First-principles data

crystal; symmetry; method; remark; total spin moment [μB/formula unit]
Ca3OsO6; P21/c; r2SCAN; -; 0.00
RbMnSb; P4/nmm; PBEsol; -; 0.00
AcAsS; Pnma; r2SCAN+rVV10; -; 0.00
Cs3CuCoO5; P-1; r2SCAN; -; 5.0
Fe3Au; Pm-3m; WC; -; 7.82
Cr2ZnGe; I4/mmm; r2SCAN; -; 0.00
NiCu; P3m1; rSCAN; another spin order may be lower; 0.58
VIn3O4Cl4; Fmm2; r2SCAN+D3(BJ); another spin order may be lower; 2.00
Na3Sm5Rh5Ta3O24; P21/m; r2SCAN; 4f moments left out; 0.00
Ba2NiB2O6; C2/m; AM05; other calculations of this phase find no net moment; 2.00
Fe5Co6Pb; Immm; HSE06; another spin order may be lower; 26.00
titanium nitride iodide; P4/nmm; r2SCAN+rVV10; -; 0.00